* ordered In0.25Ga0.25Al0.5P (space group P3m1), under biaxial strain of +3% in the (0001) plane: PBE0 calculated minimum direct band gap 2.247 eV
* hexagonal lithium phosphide (space group P63/mmc), under biaxial strain of +1.5% in the (11-20) plane: r2SCAN calculated minimum direct band gap 2.500 eV
* titanium dioxide(B) (space group C2/m): PBEsol calculated minimum direct band gap 2.881 eV [experiment: TiO2 (anatase, I41/amd): smallest direct gap 3.5 eV]
* ordered Cd0.5Hg0.5S (space group P3m1), at 4 gigapascals: PBE0 calculated minimum direct band gap 2.054 eV
* hexagonal barium chloride, -1.5% strain along [11-20], no Poisson relaxation: PBEsol calculated minimum direct band gap 4.413 eV
* rocksalt lithium chloride: PBEsol calculated minimum direct band gap 6.373 eV [experiment: band gap 9.4 eV (rock salt, mostly low-temperature values)]
* ordered Sr0.5Ca0.5ZrO3 (space group P4/mmm): PBEsol+U calculated minimum direct band gap 3.569 eV
* ordered Hf0.5Zr0.5Se2 (space group I-4m2): HSE06@PBE calculated minimum direct band gap 1.231 eV